Calculated properties

## Mo2 Nb3 Rh1 (#123)
r2SCAN results
hyperbolic bandwidth: 0.00 eV
⟨ε2^inter⟩ (800–2500 nm): 63

## Au1 Mg3 Rh2 (#123)
r2SCAN results
hyperbolic bandwidth: 0.00 eV
⟨ε2^inter⟩ (800–2500 nm): 40

## La3 Mg3 Ni2 (#12)
r2SCAN results
hyperbolic bandwidth: 0.00 eV
⟨ε2^inter⟩ (800–2500 nm): 38

## Cu1 Rh1 Sr2 (#38)
r2SCAN results
hyperbolic bandwidth: 0.00 eV
⟨ε2^inter⟩ (800–2500 nm): 26

## As2 Co2 Cs1 (#139)
r2SCAN results
hyperbolic bandwidth: 0.06 eV
⟨ε2^inter⟩ (800–2500 nm): 9.7

## Ag1 Mg5 (#123)
r2SCAN results
hyperbolic bandwidth: 0.00 eV
⟨ε2^inter⟩ (800–2500 nm): 56

## Au4 Ga3 Sr2 Zn1 (#115)
r2SCAN results
hyperbolic bandwidth: 0.00 eV
⟨ε2^inter⟩ (800–2500 nm): 33

## Ca1 Ga1 Ir1 Zn1 (#36)
r2SCAN results
hyperbolic bandwidth: 0.00 eV
⟨ε2^inter⟩ (800–2500 nm): 35

## BaYZn2 (P4/mmm)
r2SCAN results
hyperbolic bandwidth: 0.00 eV
⟨ε2^inter⟩ (800–2500 nm): 25

## LaAl5 (P6/mmm)
r2SCAN results
hyperbolic bandwidth: 0.00 eV
⟨ε2^inter⟩ (800–2500 nm): 61

## Pd1 Rh1 Zn6 (#69)
r2SCAN results
hyperbolic bandwidth: 0.00 eV
⟨ε2^inter⟩ (800–2500 nm): 44

## Ge1 Pd8 Pt2 (#12)
r2SCAN results
hyperbolic bandwidth: 0.00 eV
⟨ε2^inter⟩ (800–2500 nm): 69

## Al9 Co3 Si1 (#194)
r2SCAN results
hyperbolic bandwidth: 0.00 eV
⟨ε2^inter⟩ (800–2500 nm): 53

## RbPtP (P-6m2)
r2SCAN+rVV10 results
hyperbolic bandwidth: 1.12 eV
⟨ε2^inter⟩ (800–2500 nm): 2.0

## Ge2 La3 Rh7 (#166)
r2SCAN results
hyperbolic bandwidth: 0.00 eV
⟨ε2^inter⟩ (800–2500 nm): 51

## As1 Ni4 Sb3 Sr2 (#115)
r2SCAN results
hyperbolic bandwidth: 0.00 eV
⟨ε2^inter⟩ (800–2500 nm): 29

## Sr4Ag5Zn2 (P2/m)
r2SCAN results
hyperbolic bandwidth: 0.00 eV
⟨ε2^inter⟩ (800–2500 nm): 33